Within r²SCAN+rVV10, WS$_{8}$Cl$_{6}$ (P$\bar{1}$, triclinic) is found to have a stiffness coefficient c$_{44}$ of 8.7 GPa, a stiffness coefficient c$_{55}$ of 7.4 GPa, a stiffness coefficient c$_{66}$ of 9.5 GPa, a stiffness coefficient c$_{14}$ of -0.8 GPa, a stiffness coefficient c$_{15}$ of 0.0 GPa and a stiffness coefficient c$_{16}$ of 1.0 GPa.
Within DFT-r2SCAN, Sr2FeN2 (C2/m) is found to have a stiffness coefficient c$_{44}$ of 24.2 GPa, a stiffness coefficient c$_{55}$ of 25.9 GPa, a stiffness coefficient c$_{66}$ of 28.2 GPa, a stiffness coefficient c$_{15}$ of 13.6 GPa, a stiffness coefficient c$_{25}$ of -5.5 GPa and a stiffness coefficient c$_{35}$ of 19.6 GPa.
Within DFT-r2SCAN, Ca$_{2}$BiIrO$_{6}$ (P2$_{1}$/c, monoclinic) is found to have a stiffness coefficient c$_{11}$ of 189 GPa, a stiffness coefficient c$_{12}$ of 129 GPa, a stiffness coefficient c$_{13}$ of 83.4 GPa, a stiffness coefficient c$_{22}$ of 238 GPa, a stiffness coefficient c$_{23}$ of 84.1 GPa and a stiffness coefficient c$_{33}$ of 208 GPa.
BaSrMgAsP (Cmc2$_{1}$, orthorhombic) was studied in r²SCAN+rVV10 and r²SCAN, where its stiffness coefficient c$_{11}$ equals 95.6 GPa, its stiffness coefficient c$_{12}$ equals 31.2 GPa, its stiffness coefficient c$_{13}$ equals 24.2 GPa, its stiffness coefficient c$_{22}$ equals 79.0 GPa, its stiffness coefficient c$_{23}$ equals 30.6 GPa and its stiffness coefficient c$_{33}$ equals 53.6 GPa.
Within r²SCAN+rVV10, Al$_{3}$AsTe$_{3}$ (Cm, monoclinic) is found to have a stiffness coefficient c$_{11}$ of 93.9 GPa, a stiffness coefficient c$_{12}$ of 13.6 GPa, a stiffness coefficient c$_{13}$ of 23.6 GPa, a stiffness coefficient c$_{22}$ of 94.2 GPa, a stiffness coefficient c$_{23}$ of 26.4 GPa and a stiffness coefficient c$_{33}$ of 79.2 GPa.
Within r²SCAN+rVV10, C$_{6}$H$_{16}$I$_{4}$N$_{2}$Pb (P2$_{1}$/c, monoclinic) is found to have a stiffness coefficient c$_{44}$ of 6.3 GPa, a stiffness coefficient c$_{55}$ of 6.5 GPa, a stiffness coefficient c$_{66}$ of 2.9 GPa, a stiffness coefficient c$_{15}$ of 4.1 GPa, a stiffness coefficient c$_{25}$ of -1.2 GPa and a stiffness coefficient c$_{35}$ of -0.9 GPa.
Within DFT-r2SCAN, Zr$_{5}$AgPb$_{3}$ (P6$_{3}$/mcm, hexagonal) is found to have a stiffness coefficient c$_{11}$ of 191 GPa, a stiffness coefficient c$_{12}$ of 86.7 GPa, a stiffness coefficient c$_{13}$ of 54.6 GPa, a stiffness coefficient c$_{33}$ of 203 GPa and a stiffness coefficient c$_{44}$ of 41.8 GPa.
Within DFT-r2SCAN, CaPdGaGe$_{2}$ (I4mm, tetragonal) is found to have a stiffness coefficient c$_{11}$ of 118 GPa, a stiffness coefficient c$_{12}$ of 50.8 GPa, a stiffness coefficient c$_{13}$ of 68.0 GPa, a stiffness coefficient c$_{33}$ of 122 GPa, a stiffness coefficient c$_{44}$ of 21.4 GPa and a stiffness coefficient c$_{66}$ of 24.5 GPa.
BaCu(TeO$_{3}$)$_{2}$ (C2/c, monoclinic) was studied in DFT-r2SCAN, where its stiffness coefficient c$_{46}$ equals -7.3 GPa.
Within DFT-r2SCAN, Sc$_{7}$C$_{2}$Cl$_{10}$ (C2/m, monoclinic) is found to have a stiffness coefficient c$_{44}$ of 26.4 GPa, a stiffness coefficient c$_{55}$ of 27.7 GPa, a stiffness coefficient c$_{66}$ of 22.3 GPa, a stiffness coefficient c$_{15}$ of 2.7 GPa, a stiffness coefficient c$_{25}$ of -1.9 GPa and a stiffness coefficient c$_{35}$ of -2.0 GPa.
Within r²SCAN+rVV10, CsInSe$_{2}$ (C2/c, monoclinic) is found to have a stiffness coefficient c$_{46}$ of 0.0 GPa.
Mn$_{2}$MoO$_{6}$ (P4$_{2}$/mnm, tetragonal) was studied in r²SCAN+U, where its stiffness coefficient c$_{11}$ equals 218 GPa, its stiffness coefficient c$_{12}$ equals 133 GPa, its stiffness coefficient c$_{13}$ equals 171 GPa, its stiffness coefficient c$_{33}$ equals 402 GPa, its stiffness coefficient c$_{44}$ equals 73.1 GPa and its stiffness coefficient c$_{66}$ equals 128 GPa.